| crystal | symmetry | method | remark | result |
|---|---|---|---|---|
| SrV10O15 | Cmce | r2SCAN+U | - | crystallographic density Dx 5.00 g/cm^3; energy relative to competing phases -17 meV/atom |
| Ti2IrPt5 | #55 | r2SCAN meta-GGA | - | density of states at the Fermi energy including spin-orbit interaction 0.47 per eV per atom; cohesive energy with SOC 6.06 eV/atom |
| ScRuIrSi2 | I-4m2 | r2SCAN meta-GGA | - | R(450 nm) 40 %; R(550 nm) 48 %; R(633 nm) 47 %; R(650 nm) 47 % |
| FeCoNiGa | F-43m | r2SCAN meta-GGA | - | Fe 3d partial density of states at the Fermi level per eV per Fe atom 0.58; Co 3d partial density of states at the Fermi level per eV per Co atom 0.16; Ni 3d partial density of states at the Fermi level per eV per Ni atom 0.61; Ga 4s partial density of states at the Fermi level per eV per Ga atom 0.041; Ga 4p partial density of states at the Fermi level per eV per Ga atom 0.24 |
| hexagonal MoS2 (0001)/InPS4 (100) stack | - | r2SCAN+rVV10 | - | ideal work of separation (W_sep) 0.187 J/m^2; minimum interfacial distance 3.32 Å; dipole potential step across the interface 0.0549 eV |
| PdPt8B5 | #12 | r2SCAN meta-GGA | - | real permittivity ε′ at 633 nm 1.9; dielectric loss factor ε″ at 633 nm wavelength 17 |
| Cs2SrF4 | I4/mmm | r2SCAN+D4 | - | average volume per atom 23.8 Å³ per atom |
| Li2VHO2 | #164 | r2SCAN meta-GGA | - | ab-plane effective electron mass 4.5 m_0; electron effective mass along [001] 46 m_0 |
| ZrB12 (110)/LiAlGe (110) Schottky contact | - | r2SCAN+rVV10 with HSE06 band edges | this method failed a lab check: a barrier's change between two metals on one substrate | Schottky barrier Φn 0.40 eV; Schottky barrier Φp -0.08 eV |
| Ba4Pd3Ga | #25 | r2SCAN meta-GGA | - | E_f -0.54 eV/atom |
| LiAgHfTe3 | #11 | r2SCAN+rVV10 | - | average volume of lithium atoms by Bader partitioning 4.6 Å3; average volume of silver atoms by Bader partitioning 20.5 Å3; average volume of hafnium atoms by Bader partitioning 15.0 Å3; average volume of tellurium atoms by Bader partitioning 40.1 Å3 |
| HoAu2Si2 | I4/mmm | r2SCAN meta-GGA | - | CIE 1976 lightness 75; a* -1; yellowness (b*) -2; CIELAB chroma 2 |